1. F3 Pd1 in R-3c: DFT-r2SCAN (remark: has imaginary modes) maximum imaginary frequency in the phonon spectrum (given as negative) -493 cm-1
2. N1 Nb1 O3 Sr2 in Cmcm: DFT-r2SCAN (remark: has imaginary modes) maximum imaginary frequency in the phonon spectrum (given as negative) -131 cm-1, largest phonon frequency in the Brillouin zone 990 cm-1, highest zone-center longitudinal optical phonon frequency 990 cm-1